First-principles data

compound  symmetry  functional  remark  magnetic moment per formula unit [μB]
monoclinic Tb3Y2Ru2O12  C2/m, No. 12  DFT-PBEsol  another spin order may be lower  19.65
rhombohedral iron(III) bromide (FeBr3)  R-3, No. 148  rev-vdW-DF2  not the ground state  4.91